formula & space group & system & theory & remark & Seebeck coefficient at 900 K (doping 1e+18 per cm³) [μV/K] & Seebeck coefficient at 900 K (doping 1e+19 per cm³) [μV/K] & Seebeck coefficient at 900 K (doping 1e+20 per cm³) [μV/K] & Seebeck coefficient at 900 K (doping 1e+21 per cm³) [μV/K] \\
\hline
Sb2SeS2 & Pnma, No. 62 & p-type conduction & r2SCAN with spin–orbit coupling & The undoped crystal's own electrons and holes change the coefficient by 10 μV/K or more up to 10¹⁸ per cm³ at 600 K and up to 10¹⁹ at 900 K, and the second set's often at heavier doping and lower temperature too. Those values, of which some even have their sign reversed, hang on the gap, and on giving electrons and holes the same relaxation time. r2SCAN usually makes a gap too narrow. HSE06 gives these bands a gap of 0.73 eV & -18 & 268 & 220 & 101 \\
Pb3Ga3Ge2SbO14 & P321 & electrons & r2SCAN with spin–orbit coupling & - & -564 & -367 & -181 & -46 \\